Q: What does PBEsol give for PtCo₃Rh in R3m, no. 160 (remark: another spin order may be lower)?
A: The total magnetic moment is 5.84 μB/formula unit.

Q: What does r2SCAN+rVV10 give for Ga₈In₇VSb₁₆ in I4̄2m, no. 121?
A: The magnetic moment is 0.00 μB/formula unit.

Task: estimate the r2SCAN result for CoAgCu in P3m1 (remark: not the ground state).
Answer: total spin moment 1.84 μB/formula unit

Task: estimate the PBEsol result for CoRhBaSb₂ in I4̄m2, no. 119 (remark: another spin order may be lower).
Answer: net moment 1.49 μB/formula unit

Q: What does r2SCAN give for Ta₄GeSi₇ in P3₂12, no. 153?
A: The total spin moment is 0.00 μB per formula unit.

Task: estimate the rVV10 result for Al₃Cr₄Hf in P4/mmm, no. 123 (remark: another spin order may be lower).
Answer: magnetic moment per formula unit 9.50 μB

Q: What does r2SCAN+U give for Cu3VO4 in Pnma?
A: The magnetic moment is 0.00 μB per formula unit.

Q: What does r2SCAN give for GaIr₄Ge₃ in Pm, no. 6?
A: The total spin moment is 0.00 μB/formula unit.

Task: estimate the r2SCAN result for SrNb2O6 in Pbam.
Answer: total spin moment 0.00 μB per formula unit

Task: estimate the r2SCAN result for TaCeC₂ in Pnma, no. 62.
Answer: magnetic moment 0.00 μB/formula unit

Task: estimate the r2SCAN result for Mn₆PdFe₂ in C2/m, no. 12 (remark: not the ground state; doubtful).
Answer: total magnetic moment 3.29 μB per formula unit

Q: What does OFR2 give for Ni₇Ru in Fm3̄m, no. 225?
A: The total magnetic moment is 5.01 μB/formula unit.

Q: What does r2SCAN+rVV10 give for monoclinic sodium yttrium chloride?
A: The magnetic moment is 0.00 μB/formula unit.

Task: estimate the r2SCAN+U result for TiMnCu₂O₆ in P2/m, no. 10.
Answer: net magnetic moment 0.00 μB per formula unit

Q: What does r2SCAN give for GaRuCoTi in F4̄3m, no. 216?
A: The net magnetic moment is 0.00 μB/formula unit.

Task: estimate the r2SCAN result for V₃GeC₂ in P6₃/mmc, no. 194.
Answer: magnetic moment 0.00 μB per formula unit

Task: estimate the r2SCAN result for Pd₆RuZn in P4/mmm, no. 123 (remark: doubtful: the run may have ended in a false, metastable or unconverged electronic or spin state).
Answer: magnetic moment 0.00 μB per formula unit

Task: estimate the HSE06 result for NbLa₃O₇ in Cmcm, no. 63.
Answer: total spin moment per formula unit 0.00 μB

Q: What does r2SCAN give for NiW₂Ti in P2₁/m, no. 11?
A: The net moment per formula unit is 0.00 μB.

Task: estimate the r2SCAN result for RuAcGe₂ in Cmcm, no. 63.
Answer: magnetic moment 0.00 μB/formula unit

Task: estimate the r2SCAN result for Mn₂HfSi₂ in I4/mmm, no. 139.
Answer: magnetic moment 4.38 μB/formula unit

Task: estimate the r2SCAN+U result for chlorothionite (K₂CuSO₄Cl₂).
Answer: magnetic moment per formula unit 1.0 μB

Q: What does r2SCAN give for Sc₆SbTe₂ in Pnma, no. 62?
A: The net magnetic moment is 0.58 μB per formula unit.

Q: What does r2SCAN+rVV10 give for Mn₃As₂ in P4₂/nmc, no. 137?
A: The net moment m per formula unit is 0.00 μB.

Task: estimate the r2SCAN result for Sn₃Co₆Zr₂Hf in Immm, no. 71 (remark: another spin order may be lower).
Answer: magnetic moment per formula unit 6.0 μB

Task: estimate the PBEsol result for BaOsAsO6 in P312 (remark: not the ground state; doubtful: two programs disagree under PBEsol).
Answer: total spin moment per formula unit 1.43 μB

Q: What does r2SCAN+rVV10 give for MAB phase AlMo₂B₂ in Cmmm, no. 65?
A: The magnetic moment per formula unit is 0.00 μB.

Task: estimate the r2SCAN+U result for HfNi₃Y₄O₁₄ in R3̄m, no. 166.
Answer: net moment per formula unit 0.00 μB

Q: What does r2SCAN give for TiGe₂F₉ in P1̄, no. 2?
A: The total spin moment per formula unit is 0.00 μB.

Q: What does r2SCAN+U give for Mn₂NiCuO₆ in R3, no. 146?
A: The net magnetic moment is 3.0 μB per formula unit.

Task: estimate the r2SCANh result for BiAl2Se4 in P4/nnc.
Answer: total spin moment 0.00 μB/formula unit

Q: What does r2SCAN+U give for TaTiO₄ in Pc, no. 7?
A: The magnetic moment is 1.00 μB/formula unit.